DFT results

Ra2EuWO6 (No. 225) by r²SCAN → intraband plasma frequency 0.66 eV, root-mean-square Fermi velocity 1.31 ×10⁵ m/s, figure of merit ρ_0λ 220 ×10⁻¹⁶ Ω m², current spin polarization 100 %
Ru5Al6 (Immm) by r²SCAN → intraband plasma frequency 4.22 eV, root-mean-square Fermi velocity 3.95 ×10⁵ m/s, figure of merit ρ_0λ 12.6 ×10⁻¹⁶ Ω m², minimum unscreened plasma frequency 3.59 eV, largest principal value of ω_p 5.24 eV, electrical resistivity times electron mean free path (ρ·λ) for transport along the best axis 8.73 ×10⁻¹⁶ Ω m²
ZrPdZn11 (C2/m) by r²SCAN → intraband plasma frequency 4.91 eV, root-mean-square Fermi velocity 7.28 ×10⁵ m/s, figure of merit ρ_0λ 15.8 ×10⁻¹⁶ Ω m², minimum unscreened plasma frequency 4.35 eV, largest principal value of ω_p 5.73 eV, electrical resistivity times electron mean free path (ρ·λ) for transport along the best axis 12.3 ×10⁻¹⁶ Ω m²
Y6IrCl10 (P-1) by r2SCAN+rVV10 → intraband plasma frequency 0.22 eV, root-mean-square Fermi velocity 0.97 ×10⁵ m/s, minimum unscreened plasma frequency 0.14 eV, largest principal value of ω_p 0.30 eV, electrical resistivity times electron mean free path (ρ·λ) for transport along the best axis 747 ×10⁻¹⁶ Ω m², current spin polarization -93 %
SrAu2Sb2 (No. 129) by r2SCAN+rVV10 → intraband plasma frequency 4.31 eV, root-mean-square Fermi velocity 7.20 ×10⁵ m/s, figure of merit ρ_0λ 20.8 ×10⁻¹⁶ Ω m², minimum unscreened plasma frequency 2.75 eV, largest principal value of ω_p 4.90 eV, electrical resistivity times electron mean free path (ρ·λ) for transport along the best axis 16.4 ×10⁻¹⁶ Ω m²
Zr3C2N (No. 15) by r²SCAN → intraband plasma frequency 5.20 eV, root-mean-square Fermi velocity 8.11 ×10⁵ m/s, figure of merit ρ_0λ 15.1 ×10⁻¹⁶ Ω m², minimum unscreened plasma frequency 4.97 eV, largest principal value of ω_p 5.31 eV, electrical resistivity times electron mean free path (ρ·λ) for transport along the best axis 14.3 ×10⁻¹⁶ Ω m²
TiNb2Sn (No. 123) by r²SCAN → intraband plasma frequency 4.08 eV, root-mean-square Fermi velocity 4.15 ×10⁵ m/s, figure of merit ρ_0λ 13.0 ×10⁻¹⁶ Ω m², minimum unscreened plasma frequency 3.91 eV, largest principal value of ω_p 4.16 eV, electrical resistivity times electron mean free path (ρ·λ) for transport along the best axis 12.9 ×10⁻¹⁶ Ω m²
La6ZnGa (No. 139) by r²SCAN → intraband plasma frequency 2.85 eV, root-mean-square Fermi velocity 3.81 ×10⁵ m/s, figure of merit ρ_0λ 24.9 ×10⁻¹⁶ Ω m², minimum unscreened plasma frequency 1.43 eV, largest principal value of ω_p 3.33 eV, electrical resistivity times electron mean free path (ρ·λ) for transport along the best axis 18.6 ×10⁻¹⁶ Ω m²